DFT results

PtTa₃CeB₄ (space group Imm2) by PBE -> E_form -0.73 eV per atom
Cu2TeSe (space group P4mm) by PBEsol with the coupling to phonons -> electronic heat capacity coefficient γ_el 8.33 mJ/(mol K²)
zinc-blende cadmium selenide, ε_biax = +1% in the (001) plane by PBE -> directionally averaged hole effective mass (harmonic mean) 0.151 m_0, strain-induced change in total energy 0.666 meV per atom, mean in-plane stress σ_∥ (positive = tensile) 0.347 GPa [experiment: unstrained CdSe (P63mc): hole mass = 0.6 m_e]
tetragonal dimanganese arsenide (space group P4/nmm) by PBE -> theoretical density 7.42 g/cm³, energy relative to competing phases 3 meV per atom, cohesive energy E_c 3.77 eV per atom, electronic DOS g(E_F) 0.63 per eV per atom